{"compound": "monoclinic LiYO2", "space_group": "P21/c", "system": "at 600 K", "method": "DFT-r2SCAN", "100 × F_cubic/F_harmonic at classical thermal displacements": 23, "4ph percentage of the scattering rate of heat-carrying modes": 9, "off-diagonal contribution to lattice thermal conductivity in percent": 20}
{"compound": "Cs2Nb3O5Cl7", "space_group": "C2/c", "system": "at 300 K", "method": "r²SCAN+rVV10", "100 × F_cubic/F_harmonic at classical thermal displacements": 17, "4ph percentage of the scattering rate of heat-carrying modes": 15, "off-diagonal contribution to lattice thermal conductivity in percent": 47}
{"compound": "D019 WIr3", "space_group": "P63/mmc", "system": "at 600 K", "method": "DFT-r2SCAN", "100 × F_cubic/F_harmonic at classical thermal displacements": 18, "4ph percentage of the scattering rate of heat-carrying modes": 29, "off-diagonal contribution to lattice thermal conductivity in percent": 3}
{"compound": "HfS2 (hafnium disulphide)", "space_group": "R-3m, No. 166", "system": "at 600 K", "method": "r²SCAN+rVV10", "100 × F_cubic/F_harmonic at classical thermal displacements": 24, "4ph percentage of the scattering rate of heat-carrying modes": 13, "off-diagonal contribution to lattice thermal conductivity in percent": 2}
{"compound": "Cs2NaYSb2", "space_group": "Ibam, No. 72", "system": "at 300 K", "method": "r²SCAN+rVV10", "100 × F_cubic/F_harmonic at classical thermal displacements": 23, "4ph percentage of the scattering rate of heat-carrying modes": 12, "off-diagonal contribution to lattice thermal conductivity in percent": 6}
{"compound": "Tl3Sc3PaS8", "space_group": "R-3m, No. 166", "system": "at 600 K", "method": "r²SCAN+rVV10", "100 × F_cubic/F_harmonic at classical thermal displacements": 26, "4ph percentage of the scattering rate of heat-carrying modes": 28, "off-diagonal contribution to lattice thermal conductivity in percent": 33}
{"compound": "Ni2PdTiO6", "space_group": "R3", "system": "at 600 K", "method": "r²SCAN+U", "100 × F_cubic/F_harmonic at classical thermal displacements": 21, "4ph percentage of the scattering rate of heat-carrying modes": 8, "off-diagonal contribution to lattice thermal conductivity in percent": 9}
{"compound": "Te2SeO7", "space_group": "Pmn21, No. 31", "system": "at 300 K", "method": "r²SCAN+rVV10", "100 × F_cubic/F_harmonic at classical thermal displacements": 15, "4ph percentage of the scattering rate of heat-carrying modes": 16, "off-diagonal contribution to lattice thermal conductivity in percent": 15}